DFT results

## body-centered tetragonal NbO$_2$ in I4$_1$/a
r2SCAN results
gravimetric heat capacity (T = 300 K): 0.461 J/g·K